First-principles data

Zr3Al (space group P63/mmc) / PET-OMAD-S (machine-learned potential) / cell volume V (8 atoms): 163.5 Å³ / volume per atom: 20.44 Å³
PtRhCuAl3 (space group I4/mmm) / DFT-LDA / cell volume V (Z = 4): 317.4 Å³
B2 WMo / EAM (force field) / cell volume V (2 atoms): 31.80 Å³
cubic perovskite BaSnO3 / vdW-DF2 / cell volume V (5 atoms): 79.80 Å³ / volume per atom: 15.96 Å³
CuAu2Zn2Ga (space group P-3m1) / r²SCAN / cell volume V (6 atoms): 90.12 Å³
Heusler Pd2ZrAl (space group Fm-3m) / revTPSS / cell volume V: 261.6 Å³ / number of formula units Z: 4
InAs / GFN1-xTB (tight binding) / cell volume V (Z = 4): 225.3 Å³
Au3Sn2 (space group R-3m) / r²SCAN+rVV10 / cell volume V (hexagonal axes): 329.1 Å³ / number of atoms in the cell: 15
Ga2TeSe (space group P-6m2) / PBE+D3 / cell volume V: 223.2 Å³ / number of atoms in the cell: 8 / volume per atom: 27.90 Å³
B1 ScAs / MACE-MPA-0 (machine-learned potential) / cell volume V: 165.6 Å³ / number of formula units Z: 4 / volume per atom: 20.70 Å³
scheelite-type CaMoO4 / MS-PBEl / cell volume V: 327.5 Å³ / number of atoms in the cell: 24
C8H6O2 (space group P21/c) / r²SCAN+D3(BJ) / cell volume V (Z = 2): 316.7 Å³ / volume per atom: 9.896 Å³
C10H14FeN4O12 (space group P-1) / r²SCAN+rVV10 / cell volume V: 353.8 Å³ / number of atoms in the cell: 41
Cs2InCrI3Cl3 (space group Fmm2) / HSE / cell volume V (40 atoms): 1526 Å³
InAl2N3 (space group P3m1) / GGA-PBEsol / cell volume V (Z = 1): 72.40 Å³ / volume per atom: 12.07 Å³
NpRu2Si (space group Fm-3m) / r²SCAN / cell volume V: 256.2 Å³ / number of atoms in the cell: 16
Y2AuCu (space group Pmc21) / r²SCAN+D3(BJ) / cell volume V (8 atoms): 179.0 Å³
Ag2CuF4 (space group Cmmm) / r²SCAN / cell volume V (14 atoms): 224.6 Å³
AlSeCl (space group Pnnm) / r²SCAN+rVV10 / cell volume V (12 atoms): 306.4 Å³
Y4MgS7 (space group Cm) / r²SCAN+rVV10 / cell volume V (24 atoms): 524.9 Å³
ScIrFeB2 (space group I-4m2) / HSE / cell volume V: 115.3 Å³ / number of formula units Z: 2 / volume per atom: 11.53 Å³
BaGaSnH (space group R3m) / r²SCAN / cell volume V (hexagonal axes): 303.2 Å³ / number of atoms in the cell: 12 / volume per atom: 25.27 Å³
SbSeCl (space group P63mc) / rev-vdW-DF2 / cell volume V (Z = 2): 169.7 Å³ / volume per atom: 28.28 Å³
Sc2TiZn6 (space group P6/mmm) / r²SCAN / cell volume V: 147.2 Å³ / number of atoms in the cell: 9
La3FeGe (space group P4mm) / r²SCAN / cell volume V: 136.9 Å³ / number of formula units Z: 1
Zr5Zn2Al (space group I4/mmm) / BEEF-vdW / cell volume V (16 atoms): 319.8 Å³
Zr6AuAl (space group P4/mmm) / r²SCAN / cell volume V (8 atoms): 167.3 Å³
RuSeF (space group P3m1) / rVV10 / cell volume V: 50.33 Å³ / number of formula units Z: 1 / volume per atom: 16.78 Å³
Sr2SSe (space group P4/mmm) / PET-OMat-S+D3(BJ) (machine-learned potential) / cell volume V: 114.0 Å³ / number of formula units Z: 1
Na2CuP (space group Cmcm) / GGA-PBEsol / cell volume V: 307.9 Å³ / number of formula units Z: 4
Ni12GeSi6 (space group R-3m) / GGA-PBE / cell volume V (hexagonal axes, Z = 3): 715.9 Å³ / volume per atom: 12.56 Å³
Ag2CuIn3Sn2 (space group Pm) / PET-OMAD-S (machine-learned potential) / cell volume V: 174.1 Å³ / number of atoms in the cell: 8